Computed values

At the DFT (r2SCAN) level, Ca2AuGa5 in Cmcm, No. 63 (remark: metallic, and in good metals electrons carry most of the heat) shows a bulk-to-shear modulus ratio of 1.81, a longitudinal sound velocity of 4.13 km s⁻¹, a shear wave velocity of 2.33 km s⁻¹, an average elastic wave velocity vm of 2.59 km s⁻¹, a characteristic Debye temperature Θ of 283 K and a lower limit of lattice thermal conductivity of 0.66 W m⁻¹ K⁻¹. According to r2SCAN+rVV10, Rb2HfSi3O9 in P63/m, No. 176 has a mass density of 4.43 g/cm^3, an energy relative to competing phases of -29 meV/atom and an atomization energy per atom of 6.36 eV atom⁻¹. At the DFT-LDA level, B7N6As in R3m, No. 160 shows a DOS within ~0.4 eV of EF of 0.062 states/eV per atom. At the SOGGA level, Ga2SbN2As in P3m1 shows a lowest zone-centre optic mode frequency (negative when imaginary) of 71.31 cm-1.